First-principles data

With r2SCAN meta-GGA, we obtain for Fe6Be27B4 (R-3m, #166) (remark: the magnetic order is undecided) a net magnetization of 0.19 Bohr magnetons per atom.
Calculations on Hf4Sn2CN (P-3m1, #164) with r2SCAN meta-GGA yield a hafnium 5d density of states at the Fermi energy per eV per hafnium atom of 0.44, a tin 5s density of states at the Fermi energy per eV per tin atom of 0.032, a tin 5p density of states at the Fermi energy per eV per tin atom of 0.22, a carbon 2p density of states at the Fermi energy per eV per carbon atom of 0.056 and a nitrogen 2p density of states at the Fermi energy per eV per nitrogen atom of 0.079.
Calculations on substitutional platinum on the aluminum site (Pt_Al) in glassy Al–O (40 at.% Al and 60 at.% O) (mean across sites) with r2SCAN meta-GGA (remark: the same calculation in HSE06 failed its lab check; a learned potential made the glass) yield a trap level Et − Ev (0/+1) of 0.94 eV, a trap level Et − Ev (-1/0) of 1.73 eV, a trap level Et − Ev (-2/-1) of 3.42 eV, a trap level Et − Ev (-3/-2) of 3.22 eV and a trap level Et − Ev (-3/-1) of 3.32 eV.
With r2SCAN meta-GGA, we obtain for Sc6Ag5Bi (Immm, #71) an ε′(633 nm) of 0.97 and an imaginary part of the dielectric function at 633 nm of 11.
With r²SCAN+U+rVV10, we obtain for CsMo3Br3Cl4 (P-31c, #163) an energy above the convex hull of 269 meV/atom and a D_calc of 4.17 g/cm3.
Calculations on In6MoO12 (R-3, #148) with r2SCAN meta-GGA yield an energy spacing of the two uppermost valence bands of 0.01 eV.
With rev-vdW-DF2, we obtain for Ti3Al7 (P-1, #2) an electronic DOS in a window of about ±0.4 eV centered on the Fermi energy of 0.466 states/eV per atom.
Calculations on K2GdF5 (Pnma, #62) with r2SCAN meta-GGA yield an elastic constant C44 of 25.4 GPa, an elastic constant C55 of 17.0 GPa and an elastic constant C66 of 23.4 GPa.
Calculations on Sc4NiAl12 (Im-3m, #229) with r2SCAN meta-GGA yield an ε′(633 nm) of -0.38 and an imaginary part of the dielectric function at 633 nm of 29.
Calculations on C9H3Co2FO6 (C2/c) with r²SCAN+rVV10 yield an elastic constant C46 of 24.3 GPa.
Calculations on Ca2AuAs (Fm-3m) (at 300 K) with r2SCAN meta-GGA yield a lattice thermal conductivity of 1.4 W/(m K), a monoisotopic lattice thermal conductivity of 1.4 W/(m K), a κL at 100 nm grain size of 1.1 W/(m K), a lattice heat diffusivity of 0.81 mm²/s, an isochoric heat capacity Cv of 1.70 MJ/(m³ K) and a heat-capacity-weighted phonon–phonon linewidth in per cent of frequency of 6.8.
Calculations on KSrBiHfO6 (F-43m) with r²SCAN shifted to the HSE06 gap yield a threshold energy for direct absorption of 10 per micrometer of 4.30 eV, an absorption coefficient at 589 nm from direct transitions of 0.00 per μm and a photovoltaic efficiency limit of a 0.5 μm film from direct optical transitions of 0.0 %.
Calculations on BaSr2PtO6 (P2_1/c, #14) with r2SCAN meta-GGA yield an elastic constant C46 of -6.4 GPa.
Calculations on PdSi3P2 (P1, #1) with HSE06 with spin–orbit coupling yield a σ/τ (undoped, 300 K) of 0.0017 ×10¹⁸ per Ω m s, a σ/τ (undoped, 600 K) of 0.17 ×10¹⁸ per Ω m s and a σ/τ (undoped, 900 K) of 1.0 ×10¹⁸ per Ω m s.
Calculations on Zr2Ga5Te2 (I4/mmm, #139) with r²SCAN+rVV10 yield a ΔEf of -0.57 eV/atom.
With DFT (PBEsol), we obtain for Nb4W2CoCu (R-3m, #166) a transverse elastic wave velocity in the polycrystal of 2.478 km/s and a Debye temperature (elastic) of 332.3 K.